Computed values

When Ti3TaC2N2 (space group R-3m) is calculated with GGA-PBE, the volume of the unit cell (hexagonal axes) is 243.8 Å³ and the number of formula units Z is 3. We ran rigid-ion Morse (force field) on Al₄SrO₇ (space group C2/c) and found that its volume of the unit cell (Z = 4) is 601.3 Å³. We ran vdW-DF-cx on ordered In₀.₂₅Ga₀.₇₅P₀.₂₅Sb₀.₇₅ (space group Pm) and found that its volume of the unit cell is 230.1 Å³, its number of atoms in the cell is 8 and its volume per atom is 28.77 Å³. When Mo is calculated with RPBE, the volume of the unit cell is 32.00 Å³ and the number of atoms in the cell is 2. We ran vdW-DF-cx on chalcopyrite MnGeAs₂ and found that its volume of the unit cell is 363.2 Å³ and its number of formula units Z is 4. We ran r²SCAN on Co₂MgGe (space group Fm3̄m) and found that its volume of the unit cell (Z = 4) is 194.9 Å³. When Ga₂ZnSiAsP₃ (space group Cm) is calculated with r²SCAN, the volume of the unit cell is 322.7 Å³ and the number of formula units Z is 2. When Cu₂NaP (space group Cmcm) is calculated with GGA-PBEsol, the volume of the unit cell is 250.4 Å³ and the number of formula units Z is 4. We ran r²SCAN on BiAg₅F₈ (space group I4̄m2) and found that its volume of the unit cell (28 atoms) is 415.0 Å³ and its volume per atom is 14.82 Å³. We ran GGA-PBEsol on Ga₂Sr₂Se₅ (space group Ima2) and found that its volume of the unit cell (36 atoms) is 958.2 Å³. When CaMg₃O₄ (space group Pmmm) is calculated with BLYP+D3, the volume of the unit cell (Z = 1) is 85.76 Å³ and the volume per atom is 10.72 Å³. We ran GGA-PBEsol on Y₄SO₅ (space group P2₁2₁2) and found that its volume of the unit cell (Z = 2) is 306.7 Å³ and its volume per atom is 15.34 Å³.